Calculated properties

Ni3Pd (space group I4/mmm)
functional: vdW-DF-C09
net magnetic moment: 2.25 μB/formula unit

Ca2InSbN4 (space group Pmn2_1)
functional: DFT-HSE06
net magnetic moment: 0.00 μB/formula unit

Bi2O3 (space group C2)
functional: DFT-r2SCAN
net magnetic moment: 0.00 μB/formula unit

NbSeBr (space group C2/m)
functional: DFT-r2SCAN
net magnetic moment: 0.00 μB/formula unit

PbMgSiTe4 (space group I-4)
functional: r2SCAN+rVV10
net magnetic moment: 0.00 μB/formula unit

RbTlMgSnO4 (space group R3c)
functional: DFT-HSE06
net magnetic moment: 0.00 μB/formula unit

Bi2Te3-type In2Te3
functional: rev-vdW-DF2
net magnetic moment: 0.00 μB/formula unit

Ba2CuO2Br (space group R-3m)
functional: r2SCAN+rVV10
net magnetic moment: 0.00 μB/formula unit

CaLaAsTe (space group P42/mmc)
functional: r2SCAN+rVV10
net magnetic moment: 0.00 μB/formula unit

SrPb2P2 (space group R-3m)
functional: DFT-r2SCAN
net magnetic moment: 0.00 μB/formula unit

KV4Ni3O12 (space group R-3)
functional: DFT-r2SCAN
remark: another spin order may be lower
net magnetic moment: 3.0 μB/formula unit

Mg2AlTaO6 (space group R3)
functional: DFT-HSE06
net magnetic moment: 0.00 μB/formula unit

ZrCo4Al8 (space group I4/mmm)
functional: DFT-r2SCAN
net magnetic moment: 0.00 μB/formula unit

AgO (space group P4/mbm)
functional: DFT-PBE
net magnetic moment: 0.00 μB/formula unit

Ti3Ge2 (space group P4/mbm)
functional: DFT-r2SCAN
net magnetic moment: 0.00 μB/formula unit

TbAsO4 (space group I41/a)
functional: DFT-PBE
remark: 4f moments left out
net magnetic moment: 0.00 μB/formula unit

Y5Ni5Ga (space group Cmcm)
functional: DFT-PBE
net magnetic moment: 0.00 μB/formula unit

Mn6Co6BP5 (space group P2_1/m)
functional: DFT-r2SCAN
net magnetic moment: 20.58 μB/formula unit

Zn3MnVN4 (space group Pmn2_1)
functional: DFT-r2SCAN
net magnetic moment: 0.59 μB/formula unit

CrMoO6 (space group P4/mmm)
functional: DFT-PBE
net magnetic moment: 0.21 μB/formula unit

Li3Ag2Al5S10 (space group Pc)
functional: r2SCANh
net magnetic moment: 0.00 μB/formula unit

CuSiB6S2 (space group P-1)
functional: r2SCAN+rVV10
net magnetic moment: 0.00 μB/formula unit

Ag3MnF7 (space group Cm)
functional: DFT-PBEsol
remark: other calculations of this phase find no net moment
net magnetic moment: 3.00 μB/formula unit

Cu2HfI6 (space group P2_1/c)
functional: r2SCAN+D4
net magnetic moment: 0.00 μB/formula unit

ThMn12B6 (space group C2/m)
functional: DFT-r2SCAN
remark: the magnetic order is undecided
net magnetic moment: 0.00 μB/formula unit

CoNb2O6 (space group Pbcn)
functional: DFT-PBE
net magnetic moment: 3.00 μB/formula unit

Y2Zr3O9 (space group P-1)
functional: DFT-r2SCAN
net magnetic moment: 0.00 μB/formula unit

Be2CON2 (space group Pnma)
functional: r2SCAN+rVV10
net magnetic moment: 0.00 μB/formula unit

BaSrAuN (space group Cmcm)
functional: r2SCANh
net magnetic moment: 0.00 μB/formula unit

ThOS (space group P4/nmm)
functional: rev-vdW-DF2
net magnetic moment: 0.00 μB/formula unit

BiScGeTe4 (space group C2/m)
functional: r2SCAN+rVV10
net magnetic moment: 0.00 μB/formula unit

Hf2Ta5Co6 (space group R-3m)
functional: DFT-r2SCAN
net magnetic moment: 0.00 μB/formula unit